Calculated properties

We ran r2SCAN+rVV10 on KIn5Te8 (C2/m) and found that its energy above hull is 35 meV/atom, its cohesive energy is 2.96 eV/atom, its density is 5.68 g/cm³ and its formation energy with spin-orbit coupling is -0.513 eV/atom.

We ran r2SCAN+rVV10 on orthorhombic AgGaTeSe (#24) and found that its energy above hull is 15 meV/atom, its cohesive energy is 3.25 eV/atom, its density is 5.86 g/cm³ and its formation energy with spin-orbit coupling is -0.390 eV/atom.

When triclinic ordered SI0.5Cl0.5 (#2) is calculated with r2SCAN+rVV10, the energy above hull is 78 meV/atom, the cohesive energy is 2.29 eV/atom, the density is 3.03 g/cm³ and the formation energy with spin-orbit coupling is -0.065 eV/atom.

We ran r2SCAN+rVV10 on CsFe2Se3 (Cmcm) and found that its energy above hull is 0.0 meV/atom, its cohesive energy is 3.94 eV/atom and its density is 4.85 g/cm³.

We ran r2SCAN+rVV10 on SrB2Se6 (Cmc21) and found that its energy above hull is 17 meV/atom, its cohesive energy is 4.05 eV/atom and its density is 4.39 g/cm³.

When monoclinic calcium niobium molybdenum oxide (Ca2NbMoO6) (#12) is calculated with r2SCAN+U, the energy above hull is 0.0 meV/atom and the density is 4.90 g/cm³.

When TlBa2ReO6 (R-3) is calculated with r2SCAN, the energy above hull is 28 meV/atom, the cohesive energy is 5.32 eV/atom, the density is 7.46 g/cm³ and the formation energy with spin-orbit coupling is -2.220 eV/atom.

We ran r2SCAN on hexagonal Ba5O(PO4)3 (#176) and found that its energy above hull is 47 meV/atom, its cohesive energy is 5.76 eV/atom and its density is 4.65 g/cm³.

We ran r2SCAN+U+rVV10 on monoclinic cesium manganese iron bromide (CsMnFe2Br8) (#8) and found that its energy above hull is 72 meV/atom and its density is 3.97 g/cm³.

When triclinic copper iridium fluoride (CuIrF6) (#2) is calculated with r2SCAN, the energy above hull is 0.0 meV/atom, the cohesive energy is 3.77 eV/atom, the density is 6.32 g/cm³, the formation energy with spin-orbit coupling is -1.757 eV/atom and the cohesive energy with spin-orbit coupling is 3.70 eV/atom.

We ran r2SCAN+rVV10 on HgC4N2H4Cl2 (Imma) and found that its energy above hull is 312 meV/atom, its cohesive energy is 4.22 eV/atom, its density is 3.50 g/cm³ and its formation energy with spin-orbit coupling is -0.129 eV/atom.

We ran r2SCAN on monoclinic rubidium silver rhenium oxide (RbAgRe2O8) (#12) and found that its energy above hull is 39 meV/atom, its cohesive energy is 5.15 eV/atom, its density is 5.62 g/cm³ and its formation energy with spin-orbit coupling is -1.681 eV/atom.

When orthorhombic cesium scandium gallium sulfide (Cs2ScGaS4) (#70) is calculated with r2SCAN+rVV10, the energy above hull is 86 meV/atom, the cohesive energy is 4.20 eV/atom and the density is 3.31 g/cm³.

We ran r2SCAN on tetragonal sodium osmium hydride (Na3OsH7) (#136) and found that its energy above hull is 0.0 meV/atom, its cohesive energy is 2.87 eV/atom, its density is 3.73 g/cm³ and its formation energy with spin-orbit coupling is -0.347 eV/atom.

When Y3AmV4O16 (C222) is calculated with r2SCAN, the energy above hull is 2 meV/atom, the cohesive energy is 6.50 eV/atom, the density is 4.95 g/cm³ and the formation energy with spin-orbit coupling is -3.228 eV/atom.

We ran r2SCAN+rVV10 on orthorhombic dysprosium thulium silver telluride (DyTmAg2Te4) (#35) (remark: 4f levels left out) and found that its energy above hull is 0.0 meV/atom, its density is 7.65 g/cm³ and its formation energy with spin-orbit coupling is -1.051 eV/atom.